compound & symmetry & case & method & remark & result \\
\hline
CsMo$_3$Se$_3$ & P6$_3$/m & holes & r²SCAN with spin–orbit coupling & The undoped crystal's own electrons and holes change the coefficient by 10 μV/K or more up to 10²⁰ per cm³ at 300 K, up to 10²⁰ at 600 K and up to 10²⁰ at 900 K, and the second set's often at heavier doping and lower temperature too. Those values, of which some even have their sign reversed, hang on the gap, and on giving electrons and holes the same relaxation time. r2SCAN usually makes a gap too narrow. HSE06 gives these bands a gap of 0.02 eV & Seebeck coefficient at 300 K (doping 1e+18 per cm³) -1 μV/K; Seebeck coefficient at 300 K (doping 1e+19 per cm³) 4 μV/K \\
hexagonal La(0001)/monoclinic Cu$_2$SiS$_3$(010) stack & - & - & r²SCAN+rVV10 & this method failed a lab check: work of separation & work of separation 2.25 J/m² \\